First-principles data

We ran DFT-r2SCAN on Bi1 Cu1 Mo2 O8 (P1) and found that its stiffness coefficient c11 is 153 GPa, its stiffness coefficient c12 is 79.8 GPa, its stiffness coefficient c13 is 48.5 GPa, its stiffness coefficient c22 is 196 GPa, its stiffness coefficient c23 is 74.9 GPa and its stiffness coefficient c33 is 104 GPa. We ran rVV10 on As1 Cl1 Se1 (P3m1) and found that its lowest ω_opt(Γ) (< 0 if imaginary) is 97.77 1/cm. We ran r2SCAN+rVV10 on the body-centered cubic V (110)/cubic CuBr (100) interface and found that its minimum distance across the interface d_min is 2.46 Å and its interface dipole potential is -0.285 eV. When Ag1 Cu1 In2 Se4 (I-4) is calculated with r2SCAN+rVV10, the energy above the hull (EAH) is 4 meV atom⁻¹, the cohesive energy (E_coh) is 3.44 eV per atom and the D_calc is 5.76 g/cc. We ran r2SCAN+rVV10 on ordered Cs₀.₅Rb₀.₅Li₂Sb (Pmm2) and found that its energy above the hull (EAH) is 3 meV atom⁻¹, its cohesive energy (E_coh) is 2.40 eV per atom, its D_calc is 3.35 g/cc and its ΔE_f with SOC is -0.690 eV per atom. We ran r2SCAN with spin–orbit coupling on Rb2 Te5 (C2/m) (remark: The undoped crystal's own electrons and holes change the coefficient by 10 μV/K or more up to 10¹⁸ per cm³ at 600 K and up to 10¹⁹ at 900 K, and the second set's often at heavier doping and lower temperature too. Those values, of which some even have their sign reversed, hang on the gap, and on giving electrons and holes the same relaxation time. r2SCAN usually makes a gap too narrow. HSE06 gives these bands a gap of 0.76 eV) and found that its Seebeck coefficient α (undoped, direction of maximum σ, T = 300 K) is -806 uV/K, its Seebeck coefficient α (undoped, direction of maximum σ, T = 600 K) is -515 uV/K, its Seebeck coefficient α (undoped, direction of maximum σ, T = 900 K) is -384 uV/K, its intrinsic thermopower along the second most conductive direction at 300 K is 746 uV/K, its intrinsic thermopower along the second most conductive direction at 600 K is 465 uV/K and its intrinsic thermopower along the second most conductive direction at 900 K is 366 uV/K. When a 2D form of Pt1 Se4 (P2₁/c) (2 layers) is calculated with r2SCAN+D3(BJ), the cleavage energy is 0.44 J m⁻². When Al1 Cu6 Y2 (P-3m1) is calculated with DFT-r2SCAN, the ρλ figure of merit along the worst transport axis is 16.2 ×10⁻¹⁶ Ω m². We ran DFT-HSE06 on the (100) surface of RhTaO4 (I41md) (ending in O over RhTaO2, from the bulk band edges) and found that its surface electron affinity (EA) is 4.77 eV. When InAl2As3 (Imm2) (+2% uniaxial strain along [001], other dimensions held) is calculated with DFT-PBEsol (remark: doubtful), the orientationally averaged electronic relative permittivity ε_r,∞ is 11.26 and the polarization-averaged long-wavelength refractive index is 3.355. When a neutral strontium antisite on the calcium site (Sr_Ca) (next to 3 Ca, 1 Sr and 12 Zn) in ordered Sr₀.₂₅Ca₀.₇₅Zn₂ (P3m1) (36-atom cell) is calculated with vdW-DF3-opt1, the near-Fermi-level density of states (DOS, window half-width ≈ 0.4 eV) is 0.488 states/eV per atom. When CoC₆O₂N₆H₈ (C2/m) is calculated with r2SCAN+rVV10 shifted to the HSE06 gap, the energy at which direct absorption first reaches 1 per micrometre is 5.73 eV, the calculated offset of the absorption onset above the band gap is 1.56 eV, the energy at which direct absorption first reaches 10 per micrometre is 5.77 eV, the optical absorption coefficient for vertical transitions at a wavelength of 589 nm is 0.00 per μm and the ideal solar conversion efficiency of a 0.5 micron thick PV cell without phonon-assisted absorption is 0.0 %. We ran r2SCAN+rVV10 on C₁₂H₈Br₂CoN₄ (P-1) and found that its m_e*[100] is 27 m_0. When Cr1 In1 Na2 Se4 (P2/m) is calculated with DFT-HSE06, the calculated electronic band gap is 1.63 eV. When Li1 Na1 Po1 (P4/nmm) is calculated with r2SCAN+rVV10, the average partial charge on sodium by Bader partitioning is 0.84 e, the average partial charge on lithium by Bader partitioning is 0.87 e and the average partial charge on polonium by Bader partitioning is -1.70 e. When Ba1 C3 F1 (P-3m1) is calculated with DFT-r2SCAN, the net magnetization is 0.00 Bohr magnetons per atom. We ran r2SCAN+rVV10 on amorphous aluminum germanium silicon boron oxide (Ge/(Al+Ge+Si+B) = 0.14, Si/(Al+Ge+Si+B) = 0.09, B/(Al+Ge+Si+B) = 0.08) (remark: a learned potential made the glass) and found that its Cahill–Pohl κ_min at 300 K is 1.3 W/mK, its high-temperature limit of the Cahill-Pohl minimum thermal conductivity is 1.6 W/mK, its compressional wave velocity is 7.11 km/s and its transverse speed of sound is 3.89 km/s. We ran DFT-r2SCAN on La1 Sn4 (Imma) and found that its N(E_F) with SOC is 0.41 per eV per atom. We ran r2SCAN+U on Cr1 Cu1 O8 P2 (P2₁/m) (at 600 K) and found that its κ_L is 3.9 W/mK, its isotopically pure κ_ph is 3.9 W/mK, its lattice thermal conductivity of a polycrystal with 100 nm grains is 3.0 W/mK, its thermal diffusivity of the lattice is 1.1 mm²/s, its isochoric volumetric heat capacity is 3.40 MJ/(m³ K) and its heat-capacity-weighted anharmonic phonon linewidth as a percentage of frequency is 3.1. We ran the study of a defect (r2SCAN, against HSE06's band edges) on a zirconium substitutional on tantalum (Zr_Ta) in orthorhombic bismuth orthotantalate and found that its impurity formation energy for a Fermi level at the center of the band gap is 0.18 eV. We ran DFT-r2SCAN on Pt3CuB (R-3m) and found that its Pt–B nearest-neighbor distance is 2.14 Å and its Pt–Cu nearest-neighbor distance is 2.76 Å. We ran DFT-r2SCAN on Al1 Nb1 Y1 (P4/nmm) and found that its Re ε_r at 633 nm wavelength is 0.35 and its dielectric loss factor ε″ at 633 nm wavelength is 17. When Pd4Pt2AlIn (I4/mmm) is calculated with SevenNet-0 (machine-learned potential), the formation energy from the elements is -0.54 eV per atom. When Cd1 F6 He2 Sn1 (Fm-3m) is calculated with DFT-r2SCAN, the formation energy from the elements is -2.10 eV per atom.